We ran DFT (PBE) on PdCuSiGe3 in R3m and found that its volume of the conventional unit cell (hexagonal axes) is 315.3 Å³, its number of atoms in the cell is 18 and its volume per atom is 17.52 Å³.
When ordered Si0.5Ge0.5 in P6_3/mmc is calculated with PET-OMat-S (machine-learned potential), the unit-cell volume (8 atoms) is 175.5 Å³.
When Pd10InHgSe2 in I4/mmm is calculated with DFT (r2SCAN), the conventional cell volume is 465.5 Å³, the number of formula units Z is 2 and the volume per atom is 16.62 Å³.
We ran SevenNet-l3i5+D3(BJ) (machine-learned potential) on HfSSe in R3m and found that its cell volume (hexagonal axes) is 205.2 Å³ and its number of formula units Z is 3.
We ran SevenNet-0 (machine-learned potential) on Rb4TeSe in P4/mmm and found that its unit cell volume is 293.0 Å³ and its number of formula units Z is 1.
When SnSTe in P2_1/m is calculated with rVV10, the unit cell volume (Z = 2) is 181.6 Å³.
We ran DFT (r2SCAN) on Ca2AuIn in Fm-3m and found that its volume of the unit cell is 411.8 Å³ and its number of formula units Z is 4.
We ran r2SCAN+U on NiIrO4 in Cmmm and found that its unit cell volume (Z = 2) is 124.3 Å³ and its volume per atom is 10.36 Å³.
When wurtzite indium phosphide is calculated with LAK, the conventional cell volume is 106.8 Å³ and the number of atoms in the cell is 4.
When Y5Ag2Bi in I4/mcm is calculated with DFT (PBEsol), the unit cell volume (Z = 4) is 845.8 Å³.
When Cs3GaTe3 in P-62m is calculated with r2SCAN+rVV10, the unit cell volume is 335.1 Å³ and the number of formula units Z is 1.
When Ti2Sn in P63/mmc is calculated with N12, the conventional cell volume (6 atoms) is 106.1 Å³ and the volume per atom is 17.68 Å³.